DFT results

According to r²SCAN+U, rhombohedral Mg₂MnWO₆ (No. 146) has a unit cell volume (hexagonal axes, Z = 3) of 326.1 Å³. At the DFT-r2SCAN level, monoclinic Mg₄SnSeS₂Te₂ (No. 6) shows a unit cell volume of 457.4 Å³, a number of formula units Z of 2 and a volume per atom of 22.87 Å³. At the PET-OMat-S (machine-learned potential) level, tetragonal Tl₂HgSiSe₄ (No. 121) shows a unit cell volume of 460.6 Å³ and a number of atoms in the cell of 16. At the r²SCAN+rVV10 level, KNa2P (Pmmn) shows a unit cell volume of 219.6 Å³, a number of formula units Z of 2 and a volume per atom of 27.45 Å³.